Mn2LiNaCs2Te4 [No. 21] was studied in r²SCAN+rVV10 (remark: not the ground state), where its cell volume equals 667.5 Å³ and its number of formula units Z equals 2.
Within r²SCAN, Fe3GaN4 [I-42m] is found to have a cell volume of 179.4 Å³, a number of atoms in the cell of 16 and a volume per atom of 11.21 Å³.
Within r²SCAN+rVV10, Sn3O4F4 [No. 13] is found to have a cell volume (Z = 2) of 282.9 Å³.
Within PBEsol, IrRuGeSi [No. 99] is found to have a cell volume of 53.51 Å³ and a number of formula units Z of 1.
Within LDA, Pb3Sn2Se3S2 [Cm] is found to have a cell volume of 510.2 Å³, a number of formula units Z of 2 and a volume per atom of 25.51 Å³.
InCdCaCl5 [No. 15] was studied in r²SCAN+rVV10, where its cell volume equals 942.4 Å³ and its number of atoms in the cell equals 32.
Co7Pd2 [P-31m] was studied in r²SCAN, where its cell volume (9 atoms) equals 106.9 Å³.
Within HSE06, GaSbO4 [No. 12] is found to have a cell volume (24 atoms) of 297.7 Å³ and a volume per atom of 12.41 Å³.
PdYMg [No. 62] was studied in PET-MAD-S 1.6 (machine-learned potential), where its cell volume equals 261.5 Å³ and its number of formula units Z equals 4.
Within r²SCAN+D4, HfSiTe [P-3m1] is found to have a cell volume (Z = 2) of 139.2 Å³.
Within MEAM (force field), NiCoMn2 [No. 119] is found to have a cell volume of 92.71 Å³ and a number of atoms in the cell of 8.
RbAg2NbS4 [I222] was studied in r²SCAN, where its cell volume equals 418.2 Å³ and its number of formula units Z equals 2.
Co2Si [No. 194] was studied in PBEsol, where its cell volume equals 61.88 Å³, its number of formula units Z equals 2 and its volume per atom equals 10.31 Å³.
Within PBEsol, Ba3V2O8 [R-3m] is found to have a cell volume (hexagonal axes) of 602.9 Å³ and a number of formula units Z of 3.
Within MS2, B2 ScAg [No. 221] is found to have a cell volume of 39.55 Å³ and a number of formula units Z of 1.
Within MACE-MPA-0 (machine-learned potential), VTiC [No. 129] is found to have a cell volume (Z = 2) of 69.27 Å³.
Rh2O3(II) was studied in r²SCAN, where its cell volume equals 202.9 Å³ and its number of formula units Z equals 4.
RuCaO4 [No. 2] was studied in r²SCAN, where its cell volume equals 153.2 Å³ and its number of formula units Z equals 2.
AuAg2Cs3Cl6 [No. 12] was studied in PBEsol, where its cell volume (24 atoms) equals 1138 Å³.
Within PBEsol, K2NaH2F [Cm] is found to have a cell volume (Z = 4) of 437.2 Å³ and a volume per atom of 18.21 Å³.
Within r²SCAN, PtMgSr2O6 [No. 148] is found to have a cell volume (hexagonal axes, Z = 3) of 369.3 Å³ and a volume per atom of 12.31 Å³.
GaAgTe2 [No. 122] was studied in r²SCAN+D4, where its cell volume equals 484.3 Å³ and its number of atoms in the cell equals 16.
Within PBE, Gd4O5Se [P-3m1] is found to have a cell volume of 162.6 Å³ and a number of formula units Z of 1.
CuNaSb2S4 [No. 31] was studied in r²SCAN+rVV10, where its cell volume equals 371.7 Å³ and its number of atoms in the cell equals 16.
B1 CdTe was studied in PBE, where its cell volume equals 229.8 Å³, its number of atoms in the cell equals 8 and its volume per atom equals 28.73 Å³.
ZnHg2CdTe4 [No. 82] was studied in r²SCAN+D3(BJ)-ATM, where its cell volume (16 atoms) equals 528.8 Å³.
Within PET-OMat-S (machine-learned potential), HgMg3O4 [No. 25] is found to have a cell volume of 104.8 Å³ and a number of formula units Z of 1.
Within TPSS, SiSn [No. 166] is found to have a cell volume (hexagonal axes) of 665.6 Å³ and a number of formula units Z of 12.
CaScTaAu2 [I-4m2] was studied in r²SCAN, where its cell volume (10 atoms) equals 229.4 Å³.
Within r²SCAN, FeK2C4O4 [No. 70] is found to have a cell volume (Z = 8) of 1467 Å³ and a volume per atom of 16.67 Å³.
ScB2N3 [P63/m] was studied in r²SCAN+rVV10, where its cell volume (Z = 2) equals 120.2 Å³.
Within HSE06, RuFeCaGe2 [No. 119] is found to have a cell volume of 175.1 Å³ and a number of formula units Z of 2.